r2SCAN + spin-orbit coupling gives tetragonal Bi₂YO₄Cl (space group P4/mmm) an intrinsic carrier density at 900 K of 2.4e+15 cm⁻³.